First-principles data

When CuK$_{2}$Sb [Cmcm, no. 63] is calculated with r2SCAN+rVV10, the ratio of bulk modulus to shear modulus is 2.25, the v$_{l}$ is 3.12 km s⁻¹, the shear-wave speed c$_{s}$ is 1.65 km s⁻¹, the mean sound velocity v$_{m}$ is 1.84 km s⁻¹, the Debye temperature T$_{D}$ is 173 K and the lower limit of lattice thermal conductivity is 0.36 W/(m·K).

When the (11$\bar{2}$0) face of SnGe$_{4}$Se$_{2}$Te$_{3}$ [R3m, no. 160] (film thickness 6.2 Å) is calculated with GGA-PBEsol (remark: doubtful: the cell's symmetry or starting geometry may have kept it from a lower structure), the E$_{surf}$ is 0.41 J m-2.

We ran r2SCAN+rVV10 on UCe$_{2}$Rb$_{2}$Se$_{6}$ [C2/m, no. 12] and found that its m$_{e}$* is 21.00 m_0.

When a Pt(100)/CaZrO$_{3}$(010) junction is calculated with r2SCAN+rVV10 (remark: this method failed a lab check: work of separation), the separation work is 1.95 J m-2.

We ran r2SCAN+rVV10 on R-3m PtCoO2(01-12) on Fd-3m ZnGa2O4(100), fit 2 and found that its minimum atom–atom distance between film and substrate is 1.89 angstrom and its interfacial dipole is 0.251 eV.

When n-type carriers in AlAg$_{2}$BO$_{4}$ [I$\bar{4}$, no. 82] is calculated with HSE06 with spin–orbit coupling, the Seebeck coefficient at 900 K and a carrier concentration of 1e+18 cm⁻³ is -522 μV K⁻¹, the Seebeck coefficient at 900 K and a carrier concentration of 1e+19 cm⁻³ is -326 μV K⁻¹ and the Seebeck coefficient at 900 K and a carrier concentration of 1e+20 cm⁻³ is -146 μV K⁻¹.

We ran r2SCAN+U on VSrO$_{3}$ [P2$_{1}$/m, no. 11] and found that its m$_{e}$* is 2.70 m_0.

We ran mBEEF on La$_{2}$MgSiO$_{6}$ [I4/m, no. 87] ((001) in-plane biaxial strain of +2.4%, no out-of-plane cell relaxation) and found that its computed bandgap energy is 4.35 eV.

We ran r2SCAN with hybrid band edges on the monolayer WSe$_{2}$/amorphous Ti$_{0.8}$Y$_{0.2}$O$_{1.9}$ interface (remark: a learned potential made the glass; this method failed its lab check) and found that its valence band offset (VBO, barrier for holes) is 2.912 eV.

We ran r²SCAN on YSc3Al8 [R3m] and found that its V$_{zz}$(Y) is -0.45 ×10²¹ V/m² and its EFG asymmetry (Y) is 0.00.

When Rb3NaAu2As2 [Pm] is calculated with r2SCAN+rVV10 shifted to the HSE06 gap, the refractive index extrapolated to infinite wavelength is 2.73, the optical permittivity ε$_{opt}$ is 7.45, the index of refraction at 589 nm is 3.63, the long-wavelength refractive-index anisotropy is 0.624, the birefringence at 589 nm is 1.525 and the direct absorption edge (α = 1 μm⁻¹) is 1.70 eV.

When Ni$_{2}$V$_{2}$CaBaSb$_{4}$ [C222, no. 21] is calculated with r2SCAN+rVV10, the volume per atom is 23.4 Å3/atom.